Computed values

Formula & Theory & Remark & Static permittivity of the film along the normal \\
\hline
cubic lanthanum aluminate (110) (distorted by relaxation) on top of cubic iridium(110) & r²SCAN+rVV10 & this method missed its lab check & 29.7 \\